{"formula": "Al2Hf2C3", "sg": "No. 12", "xc": "r2SCAN meta-GGA", "conventional cell volume (14 atoms) [Å³]": 176.0}
{"formula": "CsGeIO6", "sg": "No. 149", "xc": "HSE06 hybrid DFT", "unit cell volume (Z = 1) [Å³]": 151.5}
{"formula": "Cu6BSn2", "sg": "No. 225", "xc": "AM05", "volume of the unit cell (36 atoms) [Å³]": 483.2}
{"formula": "In2S2Se", "sg": "No. 15", "xc": "PET-OMAD-S (machine-learned potential)", "cell volume (Z = 4) [Å³]": 461.8, "volume per atom [Å³]": 23.09}
{"formula": "MnCsBr3", "sg": "No. 194", "xc": "DFT-LDA", "unit cell volume [Å³]": 286.1, "number of formula units Z": 2}
{"formula": "Au12InSb3", "sg": "Fmm2", "xc": "PET-OMat-S (machine-learned potential)", "remark": "doubtful: it relaxed to a cell whose proportions differ from the given one's by over 8%", "conventional cell volume [Å³]": 1269, "number of formula units Z": 4}
{"formula": "Hf2Ti3C4", "sg": "C2/m", "xc": "r2SCAN meta-GGA", "unit cell volume (Z = 2) [Å³]": 220.7}
{"formula": "UGeTe4", "sg": "Cmc21", "xc": "r2SCAN+rVV10", "unit cell volume [Å³]": 776.2, "number of formula units Z": 4}
{"formula": "IrO2", "sg": "P42/mnm", "xc": "optB88-vdW", "cell volume V (Z = 2) [Å³]": 65.73}
{"formula": "Hg2SSe", "sg": "No. 186", "xc": "GGA-PBE", "unit cell volume [Å³]": 232.8, "number of formula units Z": 2}
{"formula": "omega-Ti", "xc": "PET-OMat-S (machine-learned potential)", "cell volume (3 atoms) [Å³]": 51.43, "volume per atom [Å³]": 17.14}
{"formula": "SnVS4", "sg": "No. 164", "xc": "PBE+D3(BJ)", "unit cell volume (6 atoms) [Å³]": 117.9}
{"formula": "AlB2P3", "sg": "No. 164", "xc": "r2SCAN+D3(BJ)", "unit cell volume (12 atoms) [Å³]": 191.5, "volume per atom [Å³]": 15.96}
{"formula": "Sc2Cd6SnC", "sg": "R-3m", "xc": "GGA-PBEsol", "cell volume (hexagonal axes) [Å³]": 614.1, "number of formula units Z": 3}
{"formula": "SnCuAu2", "sg": "No. 99", "xc": "GGA-PBEsol", "cell volume [Å³]": 69.61, "number of formula units Z": 1, "volume per atom [Å³]": 17.40}
{"formula": "LuF3", "sg": "P-3m1", "xc": "GGA-PBE", "unit-cell volume [Å³]": 57.58, "number of formula units Z": 1}
{"formula": "N2H8KMoF6", "sg": "No. 225", "xc": "r2SCAN meta-GGA", "volume of the conventional unit cell (72 atoms) [Å³]": 753.8}
{"formula": "Hf3CP2", "sg": "No. 71", "xc": "r2SCAN meta-GGA", "unit cell volume (Z = 2) [Å³]": 193.3}
{"formula": "ScHf2NbO8", "sg": "I-4", "xc": "r2SCAN+rVV10", "unit cell volume (24 atoms) [Å³]": 261.2, "volume per atom [Å³]": 10.88}
{"formula": "Al8Y3La", "sg": "No. 115", "xc": "GGA-PBE", "unit cell volume (12 atoms) [Å³]": 250.9}
{"formula": "HfTh2Si2", "sg": "No. 127", "xc": "r2SCAN meta-GGA", "unit cell volume (10 atoms) [Å³]": 234.1, "volume per atom [Å³]": 23.41}
{"formula": "Ti4Fe4La8GeAsP2N12", "sg": "No. 25", "xc": "r2SCAN meta-GGA", "cell volume (Z = 1) [Å³]": 505.9}
{"formula": "Al2Zn", "sg": "No. 164", "xc": "GGA-PBE", "remark": "doubtful: the k-mesh, or the interpolation on it, may be too coarse", "cell volume V (3 atoms) [Å³]": 48.34}
{"formula": "ZrHfN2S", "sg": "No. 8", "xc": "r2SCAN meta-GGA", "volume of the unit cell (Z = 6) [Å³]": 424.0}
{"formula": "AgCu2P2", "sg": "No. 1", "xc": "r2SCAN+rVV10", "unit cell volume [Å³]": 1226, "number of formula units Z": 16}
{"formula": "Fe5Ga2Si", "sg": "I4/mmm", "xc": "MACE-MPA-0 (machine-learned potential)", "unit cell volume (Z = 2) [Å³]": 189.6}
{"formula": "La2Ge2Te", "sg": "No. 166", "xc": "r2SCAN+rVV10", "conventional cell volume (hexagonal axes, 15 atoms) [Å³]": 418.2}
{"formula": "BaLa2In2Se7", "sg": "Pbam", "xc": "GGA-PBE", "conventional cell volume (Z = 2) [Å³]": 680.9}
{"formula": "Bi2Se3", "sg": "P-3m1", "xc": "PET-MAD-S 1.6+D3(BJ) (machine-learned potential)", "unit cell volume (5 atoms) [Å³]": 146.5, "volume per atom [Å³]": 29.30}
{"formula": "Mg2YSi2", "sg": "No. 136", "xc": "r2SCAN meta-GGA", "cell volume V [Å³]": 413.0, "number of formula units Z": 4}
{"formula": "Rb15GaBF4Br9Cl6", "sg": "No. 160", "xc": "r2SCAN+rVV10", "cell volume (hexagonal axes, 108 atoms) [Å³]": 3689}
{"formula": "half-Heusler IrNbGe", "xc": "TM", "cell volume V (Z = 4) [Å³]": 212.3}